Calculated properties

Within r2SCAN meta-GGA, Y2Pt4Zn3 (Cmce) is found to have a principal EFG component Vzz at the Y site of 3.06 ×10²¹ V/m² and a quadrupole asymmetry parameter for yttrium of 0.67.
BaRhGe (P4/nmm) was studied in r2SCAN+rVV10, where its principal EFG component Vzz at the Ba site equals -7.64 ×10²¹ V/m², its quadrupole asymmetry parameter for barium equals 0.00, its Ba quadrupolar coupling constant CQ (absolute value) equals 43.6 MHz, its position of the highest-frequency peak in the barium NQR spectrum equals 21.8 MHz, its principal EFG component Vzz at the Rh site equals 0.90 ×10²¹ V/m² and its quadrupole asymmetry parameter for rhodium equals 0.00.
Within r2SCAN meta-GGA, ZnAlAsS (R3m) is found to have a principal EFG component Vzz at the Zn site of -3.41 ×10²¹ V/m², a quadrupole asymmetry parameter for zinc of 0.00, a Zn quadrupolar coupling constant CQ (absolute value) of 10.0 MHz, a position of the highest-frequency peak in the zinc NQR spectrum of 3.01 MHz, a principal EFG component Vzz at the Al site of 1.39 ×10²¹ V/m² and a quadrupole asymmetry parameter for aluminum of 0.00.
Within r2SCAN meta-GGA, Ba2CuGa4Ge3 (P-4m2) is found to have a principal EFG component Vzz at the Ba site of -3.40 ×10²¹ V/m², a quadrupole asymmetry parameter for barium of 0.28, a Ba quadrupolar coupling constant CQ (absolute value) of 19.4 MHz, a position of the highest-frequency peak in the barium NQR spectrum of 9.82 MHz, a principal EFG component Vzz at the Cu site of -2.99 ×10²¹ V/m² and a quadrupole asymmetry parameter for copper of 0.00.
Co3Ni2Pd2 (C2/m) was studied in r2SCAN meta-GGA, where its principal EFG component Vzz at the Ni site equals 1.36 ×10²¹ V/m², its quadrupole asymmetry parameter for nickel equals 0.92, its Ni quadrupolar coupling constant CQ (absolute value) equals 5.34 MHz, its position of the highest-frequency peak in the nickel NQR spectrum equals 3.02 MHz, its principal EFG component Vzz at the Pd site equals 1.52 ×10²¹ V/m² and its quadrupole asymmetry parameter for palladium equals 0.17.
Within r2SCAN meta-GGA, Co3As (Cmcm) is found to have a principal EFG component Vzz at the As site of -4.31 ×10²¹ V/m², a quadrupole asymmetry parameter for arsenic of 0.16, an As quadrupolar coupling constant CQ (absolute value) of 32.4 MHz and a position of the highest-frequency peak in the arsenic NQR spectrum of 16.3 MHz.
Ca4SiP4 (P42/nmc) was studied in r2SCAN meta-GGA, where its principal EFG component Vzz at the Ca site equals 1.18 ×10²¹ V/m², its quadrupole asymmetry parameter for calcium equals 0.92, its Ca quadrupolar coupling constant CQ (absolute value) equals 1.17 MHz, its position of the highest-frequency peak in the calcium NQR spectrum equals 0.227 MHz, its principal EFG component Vzz at the Si site equals 0.21 ×10²¹ V/m² and its quadrupole asymmetry parameter for silicon equals 0.00.
Within r2SCAN meta-GGA, ZrAu2Zn6 (C2/m) is found to have a principal EFG component Vzz at the Zr site of 7.83 ×10²¹ V/m², a quadrupole asymmetry parameter for zirconium of 0.26, a Zr quadrupolar coupling constant CQ (absolute value) of 33.3 MHz and a position of the highest-frequency peak in the zirconium NQR spectrum of 9.87 MHz.
LuOsB2 (Pnma) was studied in r2SCAN meta-GGA, where its principal EFG component Vzz at the Lu site equals 6.84 ×10²¹ V/m², its quadrupole asymmetry parameter for lutetium equals 0.20, its Lu quadrupolar coupling constant CQ (absolute value) equals 577 MHz, its position of the highest-frequency peak in the lutetium NQR spectrum equals 123 MHz and its quadrupole asymmetry parameter for boron equals 0.88.
Within r2SCAN meta-GGA, ZrCu3Ga (P2_1/m) is found to have a principal EFG component Vzz at the Zr site of -2.85 ×10²¹ V/m², a quadrupole asymmetry parameter for zirconium of 0.40, a Zr quadrupolar coupling constant CQ (absolute value) of 12.1 MHz, a position of the highest-frequency peak in the zirconium NQR spectrum of 3.53 MHz, a principal EFG component Vzz at the Ga site of -4.38 ×10²¹ V/m² and a quadrupole asymmetry parameter for gallium of 0.84.
Within r2SCAN+U, K2U(PO4)2 (P-3) is found to have a principal EFG component Vzz at the K site of -2.58 ×10²¹ V/m², a quadrupole asymmetry parameter for potassium of 0.00, a K quadrupolar coupling constant CQ (absolute value) of 3.76 MHz, a position of the highest-frequency peak in the potassium NQR spectrum of 1.88 MHz, a principal EFG component Vzz at the P site of -2.70 ×10²¹ V/m² and a quadrupole asymmetry parameter for phosphorus of 0.00.
LiAlP4O12 (Pbcn) was studied in r2SCAN meta-GGA, where its principal EFG component Vzz at the Li site equals -0.182 ×10²¹ V/m², its quadrupole asymmetry parameter for lithium equals 0.86, its Li quadrupolar coupling constant CQ (absolute value) equals 0.176 MHz, its position of the highest-frequency peak in the lithium NQR spectrum equals 0.098 MHz, its principal EFG component Vzz at the Al site equals 0.58 ×10²¹ V/m² and its quadrupole asymmetry parameter for aluminum equals 0.47.